Crystal & Space group & System & Method & Percentage ratio of third-order to harmonic forces under classical thermal sampling & Percentage contribution of four-phonon processes to the scattering of heat-carrying phonons & Percentage contribution of tunneling to thermal conductivity \\
\hline
CaFe3O5 & Cmcm & T/K = 600 & r²SCAN+U & 23 & 15 & 26 \\
CaMg5Bi4 & P-3m1 & T/K = 300 & r²SCAN+rVV10 & 24 & 14 & 9 \\
molybdenum tribromide & P6_3/mcm & T/K = 300 & r²SCAN+U+rVV10 & 19 & 26 & 1 \\
alpha-beryllium sulfate & - & T/K = 600 & r2SCAN & 17 & 37 & 6 \\
cobalt thiogallate & I-42m & T/K = 300 & r2SCAN & 18 & 6 & 1 \\
spiroffite (Mn2Te3O8) & - & T/K = 300 & r²SCAN+U & 16 & 12 & 21 \\
LaRhIrO6 & P-31c & T/K = 600 & r2SCAN & 22 & 10 & 14 \\
orthorhombic MnCoSi & - & T/K = 600 & r2SCAN & 22 & 8 & 4 \\
CuMgInTe3 & Cm & T/K = 300 & r²SCAN+rVV10 & 22 & 19 & 1 \\
Na3BiO4 & P2/c & at 300 K & r2SCAN & 18 & 11 & 10 \\
BaIn2Te4 & P4/nbm & T/K = 600 & r²SCAN+rVV10 & 29 & 16 & 12 \\
GdZnPO & R-3m & at 300 K & r2SCAN & 17 & 7 & 2 \\
SrMgNi(PO4)2 & P-1 & T/K = 600 & r²SCAN+U & 18 & 18 & 37 \\
Sr3Mn2O6 & R-3c & at 300 K & r²SCAN+U & 14 & 4 & 8 \\
AgZnScF6 & P-31c & at 300 K & r2SCAN & 23 & 19 & 29 \\
LiYSiO4 & P21/c & at 300 K & r2SCAN & 14 & 4 & 6 \\
Pt2Sn3 & P6_3/mmc & T/K = 300 & r2SCAN & 22 & 14 & 6 \\
Rb3Ce2YTe6 & C2/m & T/K = 300 & r²SCAN+rVV10 & 21 & 10 & 8 \\
ordered CuIn0.5Al0.5S2 & I-42m & T/K = 600 & r2SCAN & 29 & 26 & 6 \\
ScNbNi2Sn2 & R3m & T/K = 300 & r2SCAN & 13 & 3 & 1 \\
Zn3MnFe8O16 & P-4m2 & T/K = 600 & r²SCAN+U & 24 & 9 & 9 \\
CuGaSiSe4 & I-4 & at 600 K & r2SCAN & 26 & 18 & 4 \\
ScP2S6 & R3 & T/K = 600 & r²SCAN+rVV10 & 28 & 12 & 11 \\
BaSrCaSeO6 & F-43m & T/K = 300 & r2SCAN & 11 & 37 & 18 \\
In2GeSe & I-42d & at 600 K & r²SCAN+rVV10 & 28 & 29 & 5 \\
Ca2LaRuO6 & P-1 & T/K = 300 & r2SCAN & 16 & 12 & 18 \\
Mg6Ge2Si & Immm & at 300 K & r2SCAN & 19 & 6 & 5 \\
olivine-type Mg2SnS4 & - & T/K = 600 & r2SCAN & 26 & 12 & 25 \\
Cr(PO4)F & C2/c & T/K = 600 & r²SCAN+U & 22 & 24 & 16 \\
Sc4OsCl4 & C2/c & T/K = 600 & r2SCAN & 21 & 9 & 23 \\
Sr2MgP2 & Cmc2_1 & T/K = 300 & r²SCAN+rVV10 & 16 & 4 & 4 \\
magnesium oxide & R-3m & T/K = 300 & r2SCAN & 13 & 10 & 6 \\